Calculated properties

## HfPd3Au2 (Cmmm)
r2SCAN meta-GGA results
remark: metallic, and in good metals electrons carry most of the heat
Pugh ratio (K/G): 2.67
longitudinal sound velocity: 4.17 km/s
transverse acoustic velocity: 2.09 km/s
average sound velocity: 2.34 km/s
Debye temp.: 274 K
minimum phonon thermal conductivity: 0.72 W/m-K

## InNb3O9 (P21)
r2SCAN meta-GGA results
Fröhlich α (electrons): 2.56
electron polaron binding energy Ep: 195 meV
m*_pol (electron): 2.0 m₀
average ħω_LO: 74 meV

## Ga2B3N3P2 (I-4m2)
TM results
DOS near EF (about ±0.2 eV): 0.245 states/eV per atom

## CuPO3F·2H2O (P21/c)
r2SCAN+rVV10 results
C11: 49.3 GPa
C12: 21.2 GPa
C13: 26.7 GPa
C22: 58.7 GPa
C23: 21.1 GPa
C33: 62.3 GPa

## magnesium tin nitride (MgSnN2) (I-42d), V_N
r2SCAN with HSE06 band edges results
number of unpaired electrons (q = +2): 1
number of unpaired electrons (q = +1): 0.00

## MnFe4SiB2 (I4/mcm)
r2SCAN meta-GGA results
rms displacement of B along c at 298 K: 0.072 Å
root-mean-square displacement of boron perpendicular to the c axis at 298 K: 0.066 Å

## Hf2TiS6 (C2/m), V on Hf's site
HSE06 hybrid DFT results
acceptor level (0/-1) above Ev: 0.37 eV
acceptor level (0/-1) below Ec: 0.94 eV

## V4O7F5 (P1)
HSE06 hybrid DFT results
calculated Eg: 2.58 eV

## NiCO3·5H2O (P-1)
r2SCAN+rVV10 results
rigidity modulus: 17 GPa
Young modulus: 42 GPa

## HgCd2Se2S (Imm2), gap: HSE06, wavelength: 589, thickness: 500
r2SCAN with spin-orbit coupling, by independent particles and with the shift to HSE06's gap, where absorption reaches 1 per μm results
absorption onset (α = 1 μm⁻¹) with SOC: 1.14 eV

## C13H8Cl2O (C2/c)
r2SCAN+rVV10 results
ΔEf: -0.09 eV/atom

## Li2SnF6 (P-31m)
r2SCAN meta-GGA results
V/N: 10.6 Å^3/atom